Calculated properties

PbBi2Te4 (I-4m2) was studied in DFT (PBEsol), where its unit-cell volume equals 511.1 Å³ and its number of atoms in the cell equals 14.